Computed values

## SrOs₂Ge₂ (I4/mmm, no. 139)
r2SCAN results
net moment: 0.00 μB per formula unit

## KLi2CuF5 (Amm2)
r2SCAN results
net moment per formula unit: 0.00 μB

## MgZnO₂ (P6̄m2, no. 187)
HSE06 results
net magnetic moment per formula unit: 0.00 μB

## K₂Lu₂CuO₅ (P3̄m1, no. 164)
r2SCAN+rVV10 results
remark: the magnetic order is undecided
net magnetic moment per formula unit: 1.0 μB

## manganese(II) chloride (Pbcn, no. 60)
r2SCAN+U+rVV10 results
net magnetic moment: 0.00 μB/formula unit

## FeNi (Pm3̄m, no. 221)
AM05 results
magnetic moment: 3.46 μB/formula unit

## MnAlCl₆ (C2/m, no. 12)
rev-vdW-DF2 results
remark: another spin order may be lower
magnetic moment: 4.0 μB/formula unit

## Be₁₂Cr (I4/mmm, no. 139)
PBE results
magnetic moment: 1.57 μB per formula unit

## Ir₃Co₂ (R3̄m, no. 166)
PBEsol results
remark: other calculations of this phase find no net moment
net moment per formula unit: 3.01 μB

## rutile-type iridium oxide
PBEsol results
magnetic moment per formula unit: 0.00 μB

## Fe4PdNi7 (Cmmm)
HSE06 results
remark: another spin order may be lower
net magnetic moment per formula unit: 18.05 μB

## CsKMnF2Cl4 (I-4m2)
DD-r2SCANH results
remark: another spin order may be lower
total magnetic moment: 3.00 μB/formula unit

## Ba₂PbSbO₆ (R3̄, no. 148)
r2SCAN+rVV10 results
net moment: 0.00 μB/formula unit

## SnBiVO₅ (P1̄, no. 2)
PBE+U results
magnetic moment: 0.00 μB per formula unit

## Ti₃Ni₄In (P4/mmm, no. 123)
r2SCAN results
total magnetic moment: 0.00 μB/formula unit

## Ag₆Mg₂Ni₃O₈ (P2/m, no. 10)
r2SCAN results
remark: the magnetic order is undecided
magnetic moment: 0.00 μB per formula unit